Simulation summary

M06-SX run on monoclinic SnSiGeSe6 (space group C2) (remark: doubtful: it includes the strain energy of another functional's geometry) finished: formation energy referenced to the C2/c phases of SnGe2Se6 and SnSi2Se6 = -1.206 meV per atom